Calculated properties

## InY3O (space group Pm-3m)
r2SCAN results
Poisson's ratio from the Hill-averaged bulk and shear moduli: 0.259
longitudinal sound velocity v_l (polycrystalline): 5.030 km s⁻¹
speed of sound (shear waves, polycrystal): 2.869 km s⁻¹
Debye temperature derived from elastic moduli: 340.1 K